DFT results

When Cu3PO4 (cuprous phosphate) (I-42m, no. 121) is calculated with GW (G0W0 from HSE06), the Z(VBM) is 0.74 and the quasiparticle weight at the conduction band minimum is 0.84. When InHg2AgSe4 (Cm, no. 8) is calculated with GW (G0W0 from HSE06), the Z(VBM) is 0.70 and the quasiparticle weight at the conduction band minimum is 0.72.